Calculated properties

compound  symmetry  functional  reflectance at 450 nm [%]  reflectance at 550 nm [%]  reflectance at 633 nm [%]  reflectance at 650 nm [%]
Pd2Pt6B  Fm-3m  r²SCAN  60  69  70  71
La$_3$Pd$_2$Sn$_4$  C2/m  r²SCAN  46  48  48  48
Sc$_5$MgAs$_6$  C2/m  r²SCAN  39  36  39  39
Sc$_3$Zr$_2$Ag  P4/mmm  r²SCAN  53  55  56  56